Sn3O4 (space group P21/c) was studied in LDA, where its unit-cell volume equals 218.1 Å³ and its number of atoms in the cell equals 14. SSeW (space group P-6m2, no. 187) was studied in PBE+D3(BJ), where its unit-cell volume equals 222.8 Å³ and its number of atoms in the cell equals 12. Within r²SCAN, Hf3TaN5 (space group Cm) is found to have a unit-cell volume of 218.2 Å³ and a number of atoms in the cell of 18. TiCoPd (space group C2/m) was studied in r²SCAN, where its unit-cell volume (12 atoms) equals 166.7 Å³.